P63/mmc Mg(0001) on P63/mmc AlTi4N3(0001) by r2SCAN+rVV10 => work of interfacial separation 2.70 J/m², shortest distance across the interface 2.77 Å, contact potential difference (CPD) -1.04 eV